We ran HSE12s on AgCaMg in I4mm, no. 107 and found that its volume of the unit cell (6 atoms) is 152.1 Å³ and its volume per atom is 25.35 Å³.
We ran MACE-MPA-0 (machine-learned potential) on AgAuHg4Zr2 in Amm2, no. 38 (remark: doubtful: it relaxed to a cell whose proportions differ from the given one's by over 8%) and found that its volume of the unit cell (16 atoms) is 334.5 Å³.
We ran PET-OMAD-S (machine-learned potential) on CdPt2 in Fd-3m, no. 227 and found that its volume of the unit cell is 411.6 Å³, its number of atoms in the cell is 24 and its volume per atom is 17.15 Å³.
When B2 ZrRu in Pm-3m is calculated with CHGNet 0.3.0 (machine-learned potential), the volume of the unit cell is 35.26 Å³ and the number of atoms in the cell is 2.
When O3SmTm in Pnma, no. 62 is calculated with PBE, the volume of the unit cell is 286.6 Å³ and the number of formula units Z is 4.
When F4S in P212121, no. 19 is calculated with r²SCAN+rVV10, the volume of the unit cell (40 atoms) is 555.2 Å³.
When RbKPdTeO5 in P21/m is calculated with r2SCAN, the volume of the unit cell is 545.0 Å³, the number of formula units Z is 4 and the volume per atom is 15.14 Å³.
We ran r²SCANh on beta-Bi2O11Ti4 and found that its volume of the unit cell is 411.1 Å³, its number of atoms in the cell is 34 and its volume per atom is 12.09 Å³.
We ran PET-MAD-S 1.6 (machine-learned potential) on S2SeSn5Te2 in I4mm, no. 107 and found that its volume of the unit cell is 585.6 Å³, its number of formula units Z is 2 and its volume per atom is 29.28 Å³.
We ran r2SCAN on FH3N4Zn8 in C222, no. 21 and found that its volume of the unit cell (Z = 2) is 335.8 Å³.
When BaPb3Sb2O in I4mm is calculated with SevenNet-0 (machine-learned potential), the volume of the unit cell is 432.9 Å³ and the number of formula units Z is 2.
We ran r²SCAN+rVV10 on Cl5Cs2GeNa in Cmc21, no. 36 and found that its volume of the unit cell is 1122 Å³, its number of atoms in the cell is 36 and its volume per atom is 31.17 Å³.
When GeHfRu in Pnma, no. 62 is calculated with SevenNet-l3i5 (machine-learned potential), the volume of the unit cell (Z = 4) is 200.9 Å³.
When Br6HfRu in P-31m, no. 162 is calculated with LDA, the volume of the unit cell is 211.8 Å³ and the number of formula units Z is 1.
When Hg5S3Se2 in R3m, no. 160 is calculated with PBEsol, the volume of the unit cell (hexagonal axes) is 806.7 Å³ and the number of formula units Z is 3.
When FeMnWZn in F-43m, no. 216 is calculated with WC, the volume of the unit cell is 196.8 Å³, the number of atoms in the cell is 16 and the volume per atom is 12.30 Å³.